First-principles data

We ran PBEsol on WMo2O9 [P-3m1, no. 164] and found that its cell volume (Z = 1) is 164.1 Å³.

We ran r²SCAN+rVV10 on CoLa4C [P2/m, no. 10] and found that its cell volume V (6 atoms) is 173.7 Å³ and its volume per atom is 28.95 Å³.

We ran PBEsol on GaInNSb [R3m, no. 160] and found that its unit cell volume (hexagonal axes) is 257.4 Å³, its number of formula units Z is 3 and its volume per atom is 21.45 Å³.

When Ni2Cu2PtFe2 [C2/m, no. 12] is calculated with EAM (force field), the unit cell volume (14 atoms) is 161.8 Å³.

We ran r2SCAN on RhGe2 [Fm-3m, no. 225] and found that its unit cell volume (Z = 4) is 203.9 Å³.

We ran r2SCAN on Ag7Cr2F9 [P-3] and found that its cell volume V is 267.5 Å³ and its number of formula units Z is 1.

When RbBrCl2 [R-3m, no. 166] is calculated with PET-MAD-S 1.6 (machine-learned potential), the unit-cell volume (hexagonal axes, Z = 3) is 370.9 Å³.

We ran r2SCAN on sudburyite (PdSb) and found that its cell volume (Z = 2) is 82.52 Å³.